First-principles data

crystal & symmetry & method & phonon entropy S$_{ph}$(50 K) [J/(mol K)] & phonon entropy S$_{ph}$(100 K) [J/(mol K)] & phonon entropy S$_{ph}$(200 K) [J/(mol K)] & phonon entropy S$_{ph}$(298 K) [J/(mol K)] & phonon entropy S$_{ph}$(600 K) [J/(mol K)] & phonon entropy S$_{ph}$(1000 K) [J/(mol K)] \\
\hline
Ca2(C2O4)Cl2·2H2O & C2/m & DFT-r2SCAN & 16 & 69 & 179 & 269 & 464 & 630 \\